Computed values

CaAl2Si2-type BaMg2As2, C_{As} / r2SCAN+rVV10 with HSE06 band edges / zero-phonon line energy E_ZPL for capture of an electron by the defect with charge 0 1.11 eV / reorganisation energy λ for electron capture by a centre of charge 0 0.37 eV / ⟨ħω⟩ (e⁻ capture, initial q = 0) 29 meV / lower limit on the Huang–Rhys factor for electron capture by a center of charge 0 12.8 / classical energy barrier to non-radiative electron capture by the defect in charge state 0 0.38 eV / emission peak energy for radiative electron capture in charge state 0 0.75 eV
ferroelectric lithium metatantalate / r²SCAN / electronic part of the relative permittivity at the r²SCAN level 4.62; vs expt.: electronic permittivity 4.73 (single crystal, at 500 nm, in the basal plane, square of index near 500 nm, not long-wavelength limit)
Al0.6Si0.4O1.7 on top of Si / dielectric-dependent PBE0 (remark: a learned potential made the glass; this method failed its lab check) / theoretical dielectric film band gap (Eg) 8.142 eV
InNb3O6 (P-62m, No. 189) / r2SCAN+rVV10 / magnetic moment per atom 0.00 μB/atom
Ca2MnN3 (C2/c) / r²SCAN / Pugh's ratio B/G 2.11 / vl 6.73 km/s / transverse sound velocity 3.63 km/s / average speed of sound 4.05 km/s / θD 508 K / minimal lattice thermal conductivity (k_min) 1.4 W m⁻¹ K⁻¹
ZrSSe (P21/m, No. 11), -0.75% biaxial strain in the (100) plane / HSE06+D3 / cell parameter a 6.220 Å / length of lattice vector b 3.693 Å / unit cell dimension c 6.383 Å / crystallographic density Dx 4.582 g cm⁻³ / average nearest-neighbour interatomic distance 2.585 Å / shortest Se–neighbor distance in the first coordination shell 2.671 Å
CoAg2NiAl4 (Pmmm, No. 47) / r²SCAN (remark: doubtful: it includes the strain energy of another functional's geometry) / formation energy -0.33 eV/atom
amorphous Al79P21 oxide / r²SCAN (remark: a learned potential made the glass) / total dielectric constant (electronic + ionic) 6.702